Calculated properties

According to GGA-PBE, orthorhombic SiB4N5 (space group Imm2) has a mass per unit volume of 1.73 g/cm^3, an energy above the lowest-energy combination of other phases of 77 meV atom⁻¹ and an E_coh per atom of 6.71 eV per atom. According to r²SCAN+U+rVV10, trigonal TiMnCsBr6 (space group P3m1) has a mass per unit volume of 3.81 g/cm^3 and an energy above the lowest-energy combination of other phases of 42 meV atom⁻¹. At the r²SCAN+D4 level, orthorhombic NbAlCl8 (space group Pmmn) shows a mass per unit volume of 2.41 g/cm^3 and an energy above the lowest-energy combination of other phases of 17 meV atom⁻¹. According to r²SCAN, tetragonal Li4AsCl (space group I41/a) has a mass per unit volume of 2.02 g/cm^3, an energy above the lowest-energy combination of other phases of 67 meV atom⁻¹ and an E_coh per atom of 2.92 eV per atom. According to r²SCAN+D4, α-UO3 (space group P-3m1) has a mass per unit volume of 9.34 g/cm^3 and an energy above the lowest-energy combination of other phases of 44 meV atom⁻¹. Experiment gives UO3 (P-3m1) a density of 8.3 g/cm³ (α, hexagonal). According to r²SCAN, L12 Fe3Al (space group Pm-3m) has a mass per unit volume of 6.68 g/cm^3, an E_coh per atom of 4.57 eV per atom and a Fermi-level density of states of 0.38 per eV per atom. In the lab, Fe3Al (DO3, Fm-3m) shows a density of 6720 kg/m³ (nominal Fe3Al, alloy listed with about 2.5 wt% Cr and 1 wt% Nb). At the r²SCAN level, hexagonal Fe3Ta3BP2 (space group P-62m) shows a mass per unit volume of 11.63 g/cm^3, an energy above the lowest-energy combination of other phases of 98 meV atom⁻¹, an E_coh per atom of 6.24 eV per atom and a Fermi-level density of states of 0.47 per eV per atom. At the r²SCAN+rVV10 level, GdOCl (space group Pmmn) shows a mass per unit volume of 5.20 g/cm^3, an energy above the lowest-energy combination of other phases of 147 meV atom⁻¹ and an E_coh per atom of 6.14 eV per atom. According to GGA-PBE, rhombohedral B7O9F3 (space group R3) has a mass per unit volume of 1.07 g/cm^3, an energy above the lowest-energy combination of other phases of 6 meV atom⁻¹ and an E_coh per atom of 6.42 eV per atom. According to r²SCAN, orthorhombic AlCu2Ni2Ce (space group Cmmm) has a mass per unit volume of 7.66 g/cm^3, an energy above the lowest-energy combination of other phases of 22 meV atom⁻¹, an E_coh per atom of 4.46 eV per atom and a Fermi-level density of states of 0.94 per eV per atom. According to GGA-PBE, orthorhombic SnBaNa2 (space group Pmmn) has a mass per unit volume of 3.44 g/cm^3, an E_coh per atom of 2.15 eV per atom and a Fermi-level density of states of 0.04 per eV per atom. According to GGA-PBEsol, fluorite-type SrCl2 (space group Fm-3m) (+1% biaxial strain in the (110) plane) has a mass per unit volume of 3.155 g/cm^3, an average nearest-neighbor distance of 2.991 Å, a shortest center-to-vertex distance in the Cl coordination polyhedron of 2.991 Å, a distance from Cl to its farthest first-shell neighbor of 3.017 Å and an ε_⊥ (normal to the (110) plane) of -1.016 %. In experiments on unstrained SrCl2 (fluorite, Fm-3m), the density is 3.052 g/cm³ (300 K, X-ray). At the r²SCAN+rVV10 level, B2 PtSc (space group Pm-3m) shows a mass per unit volume of 11.37 g/cm^3, an energy above the lowest-energy combination of other phases of 11 meV atom⁻¹, an E_coh per atom of 6.46 eV per atom and a Fermi-level density of states of 0.54 per eV per atom. At the GGA-PBEsol level, tetragonal ZrGeSb (space group P4/nmm) shows a mass per unit volume of 7.687 g/cm^3, an average nearest-neighbor distance of 2.826 Å, a unit cell dimension a of 3.788 Å, a length of lattice vector c of 8.597 Å and an avg. NN distance at the Zr site (9 neighbors) of 2.922 Å. According to r²SCAN, tetragonal SnZr3 (space group I4/mmm) has a mass per unit volume of 7.21 g/cm^3, an E_coh per atom of 5.45 eV per atom and a Fermi-level density of states of 0.84 per eV per atom. At the r²SCAN level, TaTc3C (space group Pm-3m) shows a mass per unit volume of 12.02 g/cm^3, an E_coh per atom of 7.02 eV per atom and a Fermi-level density of states of 0.675 per eV per atom. At the r²SCAN level, Zr5O8Se2 (space group I-4m2) shows a mass per unit volume of 6.51 g/cm^3, an energy above the lowest-energy combination of other phases of 59 meV atom⁻¹ and an E_coh per atom of 7.00 eV per atom. At the r²SCAN level, orthorhombic CoRb2H5 (space group Fmm2) shows a mass per unit volume of 2.60 g/cm^3 and an E_coh per atom of 2.28 eV per atom. According to r²SCAN, rhombohedral Al2ZnS4 (space group R3m) has a mass per unit volume of 2.98 g/cm^3, an energy above the lowest-energy combination of other phases of 121 meV atom⁻¹ and an E_coh per atom of 4.01 eV per atom. Experimentally, Al2ZnS4 (wurtzite, P63mc) has a density of 2.65 g/cm³ (experimental density). According to r²SCAN, orthorhombic NaHClF (space group Ima2) has a mass per unit volume of 2.06 g/cm^3, an energy above the lowest-energy combination of other phases of 57 meV atom⁻¹ and an E_coh per atom of 3.22 eV per atom. At the r²SCAN+rVV10 level, hexagonal AlGaCa2Si2 (space group P-6m2) shows a mass per unit volume of 2.98 g/cm^3, an energy above the lowest-energy combination of other phases of 18 meV atom⁻¹, an E_coh per atom of 3.96 eV per atom and a Fermi-level density of states of 0.30 per eV per atom. At the r²SCAN level, hexagonal MgS (space group P63mc) shows a mass per unit volume of 2.06 g/cm^3, an energy above the lowest-energy combination of other phases of 27 meV atom⁻¹ and an E_coh per atom of 3.98 eV per atom. When MgS (Fm-3m) is measured, the density is 2.68 g/cm³ (pycnometry) and the cohesive energy is 3.83 eV per atom (heats of formation). According to r²SCAN, hexagonal BiLu (space group P63/mmc) has a mass per unit volume of 10.45 g/cm^3, an E_coh per atom of 4.20 eV per atom and a Fermi-level density of states of 0.118 per eV per atom. At the r²SCAN+rVV10 level, monoclinic Y2C2HBr (space group Cm) shows a mass per unit volume of 4.59 g/cm^3, an energy above the lowest-energy combination of other phases of 74 meV atom⁻¹, an E_coh per atom of 5.55 eV per atom and a Fermi-level density of states of 0.32 per eV per atom.